First-principles data

Bi6WO12 in No. 148, nitrogen-for-oxygen substitution, on the 18f position with (x, y, z) = (0.04, 0.17, 0.88)
functional: r2SCAN+rVV10 with HSE06 band edges
transition level above valence band (+3/+2): 0.88 eV
transition level below conduction band (+3/+2): 2.44 eV

tetragonal zircon BiVO4 in No. 141, bismuth-on-vanadium antisite defect
functional: HSE
remark: further charges may be stable
transition level above valence band (0/-2): 1.92 eV
transition level below conduction band (0/-2): 1.82 eV